DFT results

Within GGA-PBEsol, Al2 As1 Ga1 P2 (P3m1, trigonal) (+2% uniaxial strain along [11-20]) is found to have a strain energy of 3.004 meV atom⁻¹ and a uniaxial stress (tension positive) of 2.300 GPa. Within PET-OMat-S (machine-learned potential), MnPd4 (P-1) (+1% uniaxial strain along [010]) is found to have a strain energy of 0.581 meV atom⁻¹ and a uniaxial stress (tension positive) of 1.238 GPa. Al1 Ga1 Pt2 Rh1 (Cmmm, orthorhombic) (-1.2% biaxial strain in the (100) plane) was studied in MACE-MPA-0 (machine-learned potential), where its strain energy equals 2.303 meV atom⁻¹ and its mean in-plane stress σ$_∥$ (positive = tensile) equals -1.976 GPa. Within GGA-PBEsol, Sr1 Te1 (P6$_3$/mmc, hexagonal) (+2.4% uniaxial strain along [11-20]) is found to have a strain energy of 2.601 meV atom⁻¹ and a uniaxial stress (tension positive) of 0.957 GPa. YAl2 (P6/mmm) (-2% biaxial strain in the (0001) plane) was studied in GGA-PBEsol (remark: doubtful), where its strain energy equals 8.758 meV atom⁻¹. Within GGA-PBEsol, SiCN2 (Pmn21) (+3% biaxial strain in the (001) plane) is found to have a strain energy of 22.21 meV atom⁻¹ and a mean in-plane stress σ$_∥$ (positive = tensile) of 12.73 GPa. ferroelectric LiTaO$_3$ (R3c, rhombohedral) (+1.6% biaxial strain in the (10-10) plane) was studied in GGA-PBEsol, where its strain energy equals 4.796 meV atom⁻¹ and its mean in-plane stress σ$_∥$ (positive = tensile) equals 4.493 GPa. wurtzite CdSe (P6$_3$mc, hexagonal) (+0.75% uniaxial strain along [11-20]) was studied in PET-MAD-S 1.6 (machine-learned potential), where its strain energy equals 0.221 meV atom⁻¹ and its uniaxial stress (tension positive) equals 0.340 GPa. Within GFN1-xTB (tight binding), Si1 Sn1 (P6$_3$mc, hexagonal) (-1.5% biaxial strain in the (0001) plane, other dimensions held) is found to have a strain energy of 5.235 meV atom⁻¹ and a mean in-plane stress σ$_∥$ (positive = tensile) of -1.999 GPa. zinc-blende ZnTe (+0.75% shear strain between [110] and [001]) was studied in r²SCAN, where its strain energy equals 0.180 meV atom⁻¹ and its tangential stress equals 0.252 GPa. Within HSEsol, In4 N1 P3 (R3m, rhombohedral) (+1% biaxial strain in the (0001) plane) is found to have a strain energy of 2.207 meV atom⁻¹ and a mean in-plane stress σ$_∥$ (positive = tensile) of 1.552 GPa. Within SOGGA, KRbIn2As2O (Cm) (+2.25% shear strain between [010] and [100]) is found to have a strain energy of 0.797 meV atom⁻¹ and a tangential stress of 0.436 GPa. Within TM, rock-salt GaN (Fm-3m) (-3% biaxial strain in the (111) plane, other dimensions held) is found to have a strain energy of 29.47 meV atom⁻¹ and a mean in-plane stress σ$_∥$ (positive = tensile) of -18.28 GPa. Within PET-OMat-S (machine-learned potential), Ga1 In5 P4 Sb2 (Cm, monoclinic) (-0.8% biaxial strain in the (001) plane) is found to have a strain energy of 0.937 meV atom⁻¹ and a mean in-plane stress σ$_∥$ (positive = tensile) of -0.681 GPa. Co3 Ga2 Ni3 (Pmmm, orthorhombic) (+3.6% biaxial strain in the (001) plane) was studied in CHGNet 0.3.0 (machine-learned potential), where its strain energy equals 6.087 meV atom⁻¹ and its mean in-plane stress σ$_∥$ (positive = tensile) equals 2.350 GPa. Ca1 Nb2 S6 (C2/m, monoclinic) (-3% uniaxial strain along [100], other dimensions held) was studied in r²SCAN, where its strain energy equals 5.787 meV atom⁻¹ and its uniaxial stress (tension positive) equals -2.312 GPa. Within rev-vdW-DF2, NaCl-type SrO (-2.4% uniaxial strain along [111]) is found to have a strain energy of 4.280 meV atom⁻¹ and a uniaxial stress (tension positive) of -3.182 GPa. In1 S3 Si1 (P$\bar{3}$1m, trigonal) (+1% biaxial strain in the (0001) plane) was studied in rVV10, where its strain energy equals 1.887 meV atom⁻¹ and its mean in-plane stress σ$_∥$ (positive = tensile) equals 1.373 GPa. Within PET-OMAD-S (machine-learned potential), GaAl4As5 (I-4m2) (+1% uniaxial strain along [110]) is found to have a strain energy of 0.494 meV atom⁻¹ and a uniaxial stress (tension positive) of 0.685 GPa. C1 Ge4 Si1 (P3m1, trigonal) (-3% biaxial strain in the (0001) plane, other dimensions held) was studied in PET-MAD-S 1.6 (machine-learned potential), where its strain energy equals 21.93 meV atom⁻¹ and its mean in-plane stress σ$_∥$ (positive = tensile) equals -6.808 GPa. Within SevenNet-l3i5 (machine-learned potential), In1 Pt2 Y2 (P4/mbm, tetragonal) (+3% biaxial strain in the (001) plane, other dimensions held) is found to have a strain energy of 24.25 meV atom⁻¹ and a mean in-plane stress σ$_∥$ (positive = tensile) of 5.379 GPa. Within MACE-MPA-0 (machine-learned potential), Ba4 Bi1 O6 (R$\bar{3}$c, rhombohedral) (+2.4% biaxial strain in the (10-10) plane) is found to have a strain energy of 7.855 meV atom⁻¹ and a mean in-plane stress σ$_∥$ (positive = tensile) of 2.542 GPa. Ag1 Al3 Ga3 Sr1 (P4mm, tetragonal) (-1.5% biaxial strain in the (100) plane) was studied in PET-OMAD-S (machine-learned potential), where its strain energy equals 3.207 meV atom⁻¹ and its mean in-plane stress σ$_∥$ (positive = tensile) equals -1.756 GPa. Ga1 In1 O4 Zn1 (R3m, rhombohedral) (+3% shear strain between [11-20] and [1-100]) was studied in PET-OMat-S (machine-learned potential), where its strain energy equals 1.953 meV atom⁻¹ and its tangential stress equals 1.675 GPa.